First-principles data

Q: What does DFT-PBEsol give for Pb4SnS2Se3 in R3m?
A: The enthalpy of formation is -0.52 eV per atom.

Q: What does r2SCAN+rVV10 give for Al(NO3)(SeO4)·7H2O in P-1?
A: The volume is 8.8 Å³/atom.

Q: What does DFT (r2SCAN) give for TiAuGa2 in P4/mmm?
A: The free-carrier plasma energy without interband screening is 4.86 eV, the minimum Drude plasma frequency over polarization directions is 4.69 eV, the energy of the lowest-lying plasmon is 14.97 eV, the total solar absorptance of an opaque surface is 46 %, the daylight transmittance of a 10 nm film is 23 % and the hyperbolic bandwidth is 0.00 eV.

Task: estimate the DFT (r2SCAN) result for CaSnSiO5 in C2/c.
Answer: VB1–VB2 splitting 0.27 eV

Q: What does hybrid DFT (HSE06) give for MgSn3 in P4/mmm?
A: The density of states within about 0.4 eV of the Fermi energy is 0.451 states/eV per atom.

Q: What does DFT (r2SCAN) give for Ca4PdAu in C2/c?
A: The Im ε_inter at ħω = 0.5 eV is 75, the Im ε_inter at ħω = 0.75 eV is 54, the Im ε_inter at ħω = 1 eV is 28, the Im ε_inter at ħω = 1.25 eV is 21, the Im ε_inter at ħω = 1.5 eV is 15 and the Im ε_inter at ħω = 2 eV is 7.6.

Q: What does DFT (r2SCAN) give for CaLaZnGe in F-43m?
A: The average atomic basin volume of calcium from Bader analysis is 14.7 Å3, the average atomic basin volume of lanthanum from Bader analysis is 24.6 Å3, the average atomic basin volume of zinc from Bader analysis is 27.0 Å3 and the average atomic basin volume of germanium from Bader analysis is 34.2 Å3.

Task: estimate the r2SCAN+U result for CaVO3 in P-1.
Answer: electron effective mass at 6° from the a axis 0.48 m₀, electron effective mass at 6° from the b axis 0.54 m₀ and me* (⊥ ab) 10 m₀